{"compound": "OsErB4", "space_group": "Pbam, orthorhombic", "method": "DFT-r2SCAN", "average partial charge on erbium by Bader partitioning [e]": 1.75, "average partial charge on osmium by Bader partitioning [e]": -0.08, "average partial charge on boron by Bader partitioning [e]": -0.42}
{"compound": "AcKSiSe4", "space_group": "P2_1/m, monoclinic", "method": "r²SCAN+rVV10", "average partial charge on potassium by Bader partitioning [e]": 0.84, "average partial charge on actinium by Bader partitioning [e]": 2.03, "average partial charge on silicon by Bader partitioning [e]": 2.26, "average partial charge on selenium by Bader partitioning [e]": -1.28}
{"compound": "ZnPd2Zr2", "space_group": "P4/mbm, tetragonal", "method": "DFT-r2SCAN", "average partial charge on zirconium by Bader partitioning [e]": 1.62, "average partial charge on palladium by Bader partitioning [e]": -1.48, "average partial charge on zinc by Bader partitioning [e]": -0.28}
{"compound": "SnPt2Ca2", "space_group": "Immm, orthorhombic", "method": "DFT-r2SCAN", "average partial charge on calcium by Bader partitioning [e]": 1.40, "average partial charge on platinum by Bader partitioning [e]": -1.35, "average partial charge on tin by Bader partitioning [e]": -0.10}
{"compound": "Ru2Zr3", "space_group": "P4/mmm, tetragonal", "method": "DFT-r2SCAN", "average partial charge on zirconium by Bader partitioning [e]": 1.07, "average partial charge on ruthenium by Bader partitioning [e]": -1.61}
{"compound": "MoWV", "space_group": "C2/m, monoclinic", "method": "DFT-r2SCAN", "average partial charge on vanadium by Bader partitioning [e]": 0.75, "average partial charge on tungsten by Bader partitioning [e]": -0.53, "average partial charge on molybdenum by Bader partitioning [e]": -0.22}
{"compound": "IrNi2Ti", "space_group": "P4/mmm, tetragonal", "method": "DFT-r2SCAN", "average partial charge on titanium by Bader partitioning [e]": 1.54, "average partial charge on nickel by Bader partitioning [e]": -0.21, "average partial charge on iridium by Bader partitioning [e]": -1.11}
{"compound": "Al5Ag4CuSr2", "space_group": "Amm2, orthorhombic", "method": "DFT-r2SCAN", "average partial charge on strontium by Bader partitioning [e]": 1.40, "average partial charge on copper by Bader partitioning [e]": -1.11, "average partial charge on silver by Bader partitioning [e]": -1.39, "average partial charge on aluminum by Bader partitioning [e]": 0.77}
{"compound": "Nb3Li2Cl9", "space_group": "C2/m, monoclinic", "method": "DFT-r2SCAN", "average partial charge on lithium by Bader partitioning [e]": 0.92, "average partial charge on niobium by Bader partitioning [e]": 1.39, "average partial charge on chlorine by Bader partitioning [e]": -0.67}
{"compound": "CuPt12Fe3", "space_group": "P4/mmm, tetragonal", "method": "DFT-r2SCAN", "average partial charge on iron by Bader partitioning [e]": 1.06, "average partial charge on platinum by Bader partitioning [e]": -0.30, "average partial charge on copper by Bader partitioning [e]": 0.48}
{"compound": "VPd3Cu2", "space_group": "P4/mmm", "method": "DFT-r2SCAN", "average partial charge on vanadium by Bader partitioning [e]": 1.07, "average partial charge on palladium by Bader partitioning [e]": -0.50, "average partial charge on copper by Bader partitioning [e]": 0.22}
{"compound": "C7H12O4", "space_group": "P-1, triclinic", "method": "r²SCAN+rVV10", "average partial charge on carbon by Bader partitioning [e]": 0.39, "average partial charge on hydrogen by Bader partitioning [e]": 0.19, "average partial charge on oxygen by Bader partitioning [e]": -1.25}
{"compound": "Sr4YZn5", "space_group": "P4/mmm", "method": "DFT-r2SCAN", "average partial charge on strontium by Bader partitioning [e]": 1.22, "average partial charge on yttrium by Bader partitioning [e]": 1.48, "average partial charge on zinc by Bader partitioning [e]": -1.27}
{"compound": "Zr4AlPN2", "space_group": "P-6m2", "method": "DFT-r2SCAN", "average partial charge on zirconium by Bader partitioning [e]": 1.62, "average partial charge on aluminum by Bader partitioning [e]": -0.98, "average partial charge on phosphorus by Bader partitioning [e]": -1.60, "average partial charge on nitrogen by Bader partitioning [e]": -1.96}
{"compound": "Mo3Sc2O12", "space_group": "Pbcn, orthorhombic", "method": "DFT-r2SCAN", "average partial charge on scandium by Bader partitioning [e]": 2.21, "average partial charge on molybdenum by Bader partitioning [e]": 2.78, "average partial charge on oxygen by Bader partitioning [e]": -1.06}
{"compound": "ReThI", "space_group": "R-3m, rhombohedral", "method": "r²SCAN+rVV10", "average partial charge on thorium by Bader partitioning [e]": 1.78, "average partial charge on rhenium by Bader partitioning [e]": -1.13, "average partial charge on iodine by Bader partitioning [e]": -0.65}
{"compound": "AuPd14Mg", "space_group": "Amm2, orthorhombic", "method": "DFT-r2SCAN", "average partial charge on magnesium by Bader partitioning [e]": 1.63, "average partial charge on palladium by Bader partitioning [e]": -0.09, "average partial charge on gold by Bader partitioning [e]": -0.41}
{"compound": "La3AsTe2", "space_group": "C2/m, monoclinic", "method": "r²SCAN+rVV10", "average partial charge on lanthanum by Bader partitioning [e]": 1.55, "average partial charge on arsenic by Bader partitioning [e]": -1.86, "average partial charge on tellurium by Bader partitioning [e]": -1.40}
{"compound": "Hg2AsF3", "space_group": "P-1", "method": "r²SCAN+rVV10", "average partial charge on mercury by Bader partitioning [e]": 0.05, "average partial charge on arsenic by Bader partitioning [e]": 2.01, "average partial charge on fluorine by Bader partitioning [e]": -0.70}
{"compound": "Sc2Au3", "space_group": "I4/mmm", "method": "DFT-r2SCAN", "average partial charge on scandium by Bader partitioning [e]": 1.68, "average partial charge on gold by Bader partitioning [e]": -1.12}
{"compound": "FeBF5", "space_group": "C2/c, monoclinic", "method": "r²SCAN+U", "average partial charge on iron by Bader partitioning [e]": 1.64, "average partial charge on boron by Bader partitioning [e]": 2.52, "average partial charge on fluorine by Bader partitioning [e]": -0.83}
{"compound": "BeCdTe2", "space_group": "Pmc2_1, orthorhombic", "method": "r²SCAN+rVV10", "average partial charge on cadmium by Bader partitioning [e]": 0.58, "average partial charge on beryllium by Bader partitioning [e]": 1.55, "average partial charge on tellurium by Bader partitioning [e]": -1.07}
{"compound": "Mn7F18", "space_group": "P-1", "method": "r²SCAN+U", "average partial charge on manganese by Bader partitioning [e]": 1.90, "average partial charge on fluorine by Bader partitioning [e]": -0.74}
{"compound": "CuLuSrS3", "space_group": "Cmcm, orthorhombic", "method": "DFT-r2SCAN", "average partial charge on strontium by Bader partitioning [e]": 1.56, "average partial charge on lutetium by Bader partitioning [e]": 1.97, "average partial charge on copper by Bader partitioning [e]": 0.39, "average partial charge on sulfur by Bader partitioning [e]": -1.30}
{"compound": "LaYRuPd", "space_group": "F-43m", "method": "DFT-r2SCAN", "average partial charge on lanthanum by Bader partitioning [e]": 1.27, "average partial charge on yttrium by Bader partitioning [e]": 1.58, "average partial charge on ruthenium by Bader partitioning [e]": -1.59, "average partial charge on palladium by Bader partitioning [e]": -1.26}
{"compound": "SrV(AsO4)2", "space_group": "C2/m", "method": "r²SCAN+U", "average partial charge on strontium by Bader partitioning [e]": 1.72, "average partial charge on vanadium by Bader partitioning [e]": 2.30, "average partial charge on arsenic by Bader partitioning [e]": 2.84, "average partial charge on oxygen by Bader partitioning [e]": -1.21}
{"compound": "NiYF5", "space_group": "C2/c, monoclinic", "method": "r²SCAN+U", "average partial charge on yttrium by Bader partitioning [e]": 2.42, "average partial charge on nickel by Bader partitioning [e]": 1.52, "average partial charge on fluorine by Bader partitioning [e]": -0.79}
{"compound": "ScZrZn3", "space_group": "Cmcm", "method": "DFT-r2SCAN", "average partial charge on scandium by Bader partitioning [e]": 1.39, "average partial charge on zirconium by Bader partitioning [e]": 1.37, "average partial charge on zinc by Bader partitioning [e]": -0.92}
{"compound": "CuMg30NiO32", "space_group": "P4/mmm", "method": "r²SCAN+U", "average partial charge on copper by Bader partitioning [e]": 1.18, "average partial charge on magnesium by Bader partitioning [e]": 1.74, "average partial charge on nickel by Bader partitioning [e]": 1.25, "average partial charge on oxygen by Bader partitioning [e]": -1.71}
{"compound": "Ba4PdCu", "space_group": "P2/m", "method": "r²SCAN+rVV10", "average partial charge on barium by Bader partitioning [e]": 0.78, "average partial charge on palladium by Bader partitioning [e]": -1.66, "average partial charge on copper by Bader partitioning [e]": -1.41}
{"compound": "In6Ag6Sr", "space_group": "Immm, orthorhombic", "method": "DFT-r2SCAN", "average partial charge on strontium by Bader partitioning [e]": 1.35, "average partial charge on silver by Bader partitioning [e]": -0.31, "average partial charge on indium by Bader partitioning [e]": 0.09}
{"compound": "Zn3Rh4Fe", "space_group": "Pmmm, orthorhombic", "method": "DFT-r2SCAN", "average partial charge on iron by Bader partitioning [e]": 0.75, "average partial charge on rhodium by Bader partitioning [e]": -0.52, "average partial charge on zinc by Bader partitioning [e]": 0.45}